Simulation summary

| crystal | symmetry | system | method | remark | result |
|---|---|---|---|---|---|
| NdB4 | P4/mbm | - | r2SCAN | - | imaginary part of the interband dielectric function at 3 eV 7.7; imaginary part of the interband dielectric function at 5 eV 9.2 |
| W (110)–scheelite-type CaWO4 (001) interface | - | - | r²SCAN+rVV10 | - | equilibrium interfacial distance d0 1.68 Å |
| YP2O7 | Pa-3 | - | HSE06 | - | computed energy gap 0.00 eV |
| CdHgZn2S4 | P-42m | +1.8% shear, axes [110] and [001] | r2SCAN | - | elastic strain energy 0.735 meV atom⁻¹; shear stress 0.583 GPa |
| Ba2Rh4BiSb3 | P-4m2 | - | r2SCAN | - | N(EF) with SOC 0.68 per eV per atom |
| YHf2F11 | Ibam | - | r2SCAN | - | pressure coefficient of the band gap dE_g/dP 29.8 meV/GPa; computed change in band gap per unit volumetric strain -2.88 eV; hydrostatic bulk modulus 96.9 GPa |
| CoFeTe4 | P2/m | - | r²SCAN+rVV10 | - | net magnetization 0.00 μB per atom |
| Cu3Mo2O8(OH)2 | P-1 | - | r2SCAN | - | O a-axis RMS displacement at 298 K 0.119 Å; rms displacement of O along the b axis at 298 K 0.120 Å; u_rms of O along c at 298 K 0.116 Å; H a-axis RMS displacement at 298 K 0.137 Å; rms displacement of H along the b axis at 298 K 0.186 Å; u_rms of H along c at 298 K 0.151 Å |
| I-42d AgAlSe2(101) on Cmcm SnSe(010) | - | - | r²SCAN+rVV10 | - | W_sep 0.418 J m-2; shortest interfacial contact distance 2.45 Å; interface dipole Δ 1.28 eV |
| Li2InCl3 | P-4m2 | 4 GPa | LDA | - | static dielectric constant 16.6 |
| BaMgGeS4 | P2_1/m | - | r²SCAN+rVV10 | - | mean Ba Bader volume 26.8 Å³; mean Mg Bader volume 6.3 Å³; mean Ge Bader volume 12.2 Å³; mean S Bader volume 30.8 Å³ |
| AgHgPO4 | Pc | - | PBEsol | - | lowest optical phonon frequency at Γ (imaginary shown as negative) 27.55 1/cm |
| Sm5TaMoO12 | C2 | - | r2SCAN | without LO-TO splitting | highest-frequency Γ mode without LO–TO splitting 774 1/cm |
| LiPbInCl6 | P-31c | - | r²SCAN+rVV10 | - | mean Li Bader volume 3.6 Å³; mean Pb Bader volume 24.3 Å³; mean In Bader volume 13.5 Å³; mean Cl Bader volume 31.0 Å³ |
| Ca2Zn15Al2 | R-3m | - | r2SCAN | - | formation energy from the elements -0.21 eV atom⁻¹ |
| CsNaTe | P4/nmm | - | AMSET without the carriers' screening of phonons (r²SCAN's bands fitted to HSE06's, with spin-orbit coupling) | - | hole mobility at 600 K (AMSET) 2 cm²/(V s); p-type PF_max (AMSET, 600 K) 0.9 μW/(cm K²); AMSET-predicted Seebeck coefficient α at nh = 10¹⁹ cm⁻³ and T = 600 K 363 μV/K; figure of merit zT at 600 K and optimal hole doping, using an assumed value of κl 0.05; AMSET hole mobility along the second-best axis at 600 K 3 cm²/(V s); polar optical phonon scattering rate of holes in the pure crystal at 600 K 630.2 per ps |
| ScNbIr2Bi2 | Pmn2_1 | - | r2SCAN | - | EFG tensor eigenvalue Vzz for Sc 1.25 ×10²¹ V/m²; (Vxx − Vyy)/Vzz at the Sc site 0.03; size of the Sc NMR quadrupolar coupling CQ 6.66 MHz; highest ν_NQR(Sc) 1.43 MHz; EFG tensor eigenvalue Vzz for Nb 1.06 ×10²¹ V/m²; (Vxx − Vyy)/Vzz at the Nb site 0.80 |
| Pt5Cu2Si | Pbam | - | r2SCAN | - | B0 231 GPa |
| YPdGa | P-6m2 | - | r2SCAN | - | EFG tensor eigenvalue Vzz for Y -3.26 ×10²¹ V/m²; (Vxx − Vyy)/Vzz at the Y site 0.00; EFG tensor eigenvalue Vzz for Pd 13.4 ×10²¹ V/m²; (Vxx − Vyy)/Vzz at the Pd site 0.00; size of the Pd NMR quadrupolar coupling CQ 214 MHz; highest ν_NQR(Pd) 64.2 MHz |
| LaPd2Si2 | I4/mmm | - | r2SCAN | - | energy below which phonons contribute half of the electrical resistivity at 77 K 12 meV |
| LaScAs2 | R-3m | - | r2SCAN | - | imaginary part of the interband dielectric function at 3 eV 11; imaginary part of the interband dielectric function at 5 eV 8.6 |
| V5Cr6Mn | Cmmm | - | r2SCAN | - | site-projected magnetic moment of Mn -2.91 μ_B |
| C5H8N2O5 | P-1 | - | r²SCAN+rVV10 | - | formation energy from the elements -0.69 eV atom⁻¹ |
| LuNi0.75Cr0.25O3 | P2_1/c | statistically disordered mixed crystal | r²SCAN+U | - | average Ni–O nearest-neighbor distance 1.99 Å; average Cr–O nearest-neighbor distance 1.92 Å |